Computed values

LDA run on CdZn3S3Se [Pmm2, No. 25] finished: hole eff. mass (directional harmonic avg.) = 0.327 mₑ
MGGAC run on SnC2N2O2 [P-1, No. 2] finished: hole eff. mass (directional harmonic avg.) = 1.173 mₑ
r2SCAN run on InBPSb [P3m1, No. 156] finished: hole eff. mass (directional harmonic avg.) = 0.180 mₑ, G_VRH = 50.15 GPa, modulus of elasticity (Hill average) = 123.6 GPa, second-order elastic constant C11 = 148.2 GPa, second-order elastic constant C12 = 40.95 GPa
r2SCAN+D4 run on Na4UO5 [I4/m] finished: hole eff. mass (directional harmonic avg.) = 2.990 mₑ
EV93 run on C4Cl4S3 [P-1, No. 2] (remark: doubtful) finished: hole eff. mass (directional harmonic avg.) = 4.940 mₑ
revTPSS run on cubic Ba2BiTaO6, at 2.5 GPa finished: hole eff. mass (directional harmonic avg.) = 0.353 mₑ
PBEsol run on ZnHF [Pmn21, No. 31] finished: hole eff. mass (directional harmonic avg.) = 0.538 mₑ, median ħω of optical transitions = 5.559 eV
LDA run on BiAsS3 [Pnma, No. 62] (remark: doubtful) finished: hole eff. mass (directional harmonic avg.) = 0.399 mₑ
GLLB-SC run on Mg2Hg2SSe3 [P3m1, No. 156] finished: hole eff. mass (directional harmonic avg.) = 0.250 mₑ
r2SCAN-L run on MgCdHg2Te4 [P3m1, No. 156] (remark: doubtful: the gap is so narrow that the bands may be inverted) finished: hole eff. mass (directional harmonic avg.) = 0.105 mₑ
optB88-vdW run on Mg2SnZnO4 [Pmm2, No. 25] finished: hole eff. mass (directional harmonic avg.) = 0.898 mₑ
LDA run on NaInHfF6 [P312] (remark: doubtful: it relaxed to a cell whose proportions differ from the given one's by over 8%) finished: hole eff. mass (directional harmonic avg.) = 1.732 mₑ
r2SCAN run on BiNbO4 [Cmc21, No. 36], +2% uniaxial strain along [100] finished: hole eff. mass (directional harmonic avg.) = 1.407 mₑ, total energy per atom referenced to zero strain = 4.829 meV/atom, tension-positive uniaxial stress = 5.708 GPa
PBEsol run on MgCd2Zn4Te7 [R3m], +1.5% biaxial strain in the (0001) plane, other dimensions held finished: hole eff. mass (directional harmonic avg.) = 0.216 mₑ, total energy per atom referenced to zero strain = 3.899 meV/atom, half-trace of the in-plane stress tensor (compression negative) = 1.448 GPa
r2SCAN run on Ba2AlTaO6 [Fm-3m, No. 225] (remark: doubtful) finished: hole eff. mass (directional harmonic avg.) = 1.215 mₑ
HSE06+D3(BJ) run on SnO [Pmn21], +6.75% shear strain between [100] and [001] (remark: doubtful) finished: hole eff. mass (directional harmonic avg.) = 0.665 mₑ
mBJ run on Mg2BeHgZn2Te6 [C2] finished: hole eff. mass (directional harmonic avg.) = 0.422 mₑ
r2SCAN+rVV10 run on C5FeSe5 [C2/c, No. 15] finished: hole eff. mass (directional harmonic avg.) = 1.173 mₑ
PBEsol run on NaBa2Sr2B3N6 [Fmmm, No. 69], on the lattice of NaSr2Pb2B3N6 finished: hole eff. mass (directional harmonic avg.) = 0.715 mₑ
r2SCAN run on BaSrMg2P2H2 [P3m1, No. 156], 1 + 1 superlattice finished: hole eff. mass (directional harmonic avg.) = 0.611 mₑ
MS1 run on ScAlO3 [R32, No. 155] (remark: doubtful) finished: hole eff. mass (directional harmonic avg.) = 1.764 mₑ
r2SCAN run on alpha-SnS [Pnma, No. 62], -1.6% biaxial strain in the (001) plane finished: hole eff. mass (directional harmonic avg.) = 0.683 mₑ, total energy per atom referenced to zero strain = 1.598 meV/atom, half-trace of the in-plane stress tensor (compression negative) = -0.621 GPa [experimental value: unstrained SnS (orthorhombic, Pnma): hole mass 0.95 m_e (density-of-states)]
LDA run on SrBi2O4 [C2/m, No. 12], at 2 GPa (remark: doubtful) finished: hole eff. mass (directional harmonic avg.) = 1.668 mₑ
LDA run on C12H8AgN5O3 [C2, No. 5] finished: hole eff. mass (directional harmonic avg.) = 3.422 mₑ